Computed values

1. OsIn2 (space group #70): GGA-PBEsol unit cell volume (24 atoms) 433.4 Å³, volume per atom 18.06 Å³